Computed values

## Pt(111)/MoTe2 monolayer junction
r²SCAN+rVV10 with HSE06 band edges results
remark: this method failed a lab check: a barrier's change between two contacts, against spectra
Schottky barrier to the conduction band: 0.862 eV
Schottky barrier to the valence band: 0.514 eV

## Al6ON5Cl [#9]
r²SCAN+rVV10 results
cell volume per atom: 12.1 Å³/atom

## Ac2ScMoO6 [#14]
r²SCAN+U results
Sc 3d orbital occupancy per atom: 1.2
band center ε_3d − E_VBM of occupied Sc states: -4.00 eV
Ac 6d orbital occupancy per atom: 1.1
band center ε_6d − E_VBM of occupied Ac states: -3.95 eV
Ac 5f orbital occupancy per atom: 0.4
band center ε_5f − E_VBM of occupied Ac states: -3.41 eV

## In3AlAs3Sb [#6]
DFT-LDA results
bulk elastic modulus: 58 GPa

## Hf2TeS6 [#12], native Hf interstitial
HSE results
remark: further charges may be stable
ε(+3/+4) − Ev: 1.64 eV
Ec − ε(+3/+4): 0.11 eV
ε(+2/+3) − Ev: 1.69 eV
Ec − ε(+2/+3): 0.06 eV
ε(+1/+2) − Ev: 1.73 eV
Ec − ε(+1/+2): 0.03 eV

## BaCaCdSb2 [#36]
r²SCAN+rVV10 results
root-mean-square displacement of cadmium atoms along a at 298 K: 0.107 Å
root mean square displacement (RMSD) of Cd along the crystallographic b axis at 298 K: 0.114 Å
root mean square atomic displacement (Cd, ∥ c, 298 K): 0.128 Å
root-mean-square displacement of antimony atoms along a at 298 K: 0.093 Å
root mean square displacement (RMSD) of Sb along the crystallographic b axis at 298 K: 0.101 Å
root mean square atomic displacement (Sb, ∥ c, 298 K): 0.111 Å

## ZnWO3F2 [#63], vacant F site
r²SCAN with HSE06 band edges results
remark: further charges may be stable
unpaired electron count at charge +1: 0.00
unpaired electron count at charge 0: 1

## BaNiNpS3 [#63]
r²SCAN results
Ba 5p orbital occupancy per atom: 6.0
band center ε_5p − E_VBM of occupied Ba states: -13.61 eV
Ni 3d orbital occupancy per atom: 8.9
band center ε_3d − E_VBM of occupied Ni states: -1.29 eV
Np 6d orbital occupancy per atom: 2.5
Np 5f orbital occupancy per atom: 4.1

## La3NiAl3Sn2 [#189]
r²SCAN results
CIELAB lightness L*: 77
a* coordinate in CIELAB color space: 3
b* value: -1
C* (CIELAB color): 4

## MgTe1−xSex (x = 0.375) [#186], random substitutional alloy
HSE results
calculated VBM–CBM gap: 3.10 eV

## La5SiTe4 [#87]
r²SCAN+rVV10 results
C_abs/V of a small sphere in water (400–700 nm): 14 μm²/μm³
C_abs/V of a small sphere in water (700–1350 nm): 16 μm²/μm³

## V3CoIr6 [#11]
r²SCAN results
cell volume per atom: 13.5 Å³/atom

## Bi12GeO20(110) (I23) with a Mo3Ga(110) (Pm-3n) overlayer
r²SCAN+rVV10 results
remark: this method failed a lab check: work of separation
ideal work of separation (W_sep): 2.54 J/m²

## YPt2Ge3 [#12]
r²SCAN results
nearest-neighbour Ge–Ge distance: 2.39 Å
minimum platinum–germanium bond distance d_min: 2.49 Å
minimum yttrium–germanium bond distance d_min: 2.95 Å

## PbH4 [#15]
G0W0+BSE results
EB of the lowest-lying direct exciton: 0.705 eV
photon energy of the first optically allowed exciton resonance: 6.148 eV
index of refraction at 589 nm (excitons included): 1.771

## CdBe2Se3 [#43], Bi on the Se site
r²SCAN, against HSE06's band edges results
acceptor ionisation energy (EA − EV): 1.57 eV
depth ΔE of the deepest defect level from the closer of Ec and Ev: 1.57 eV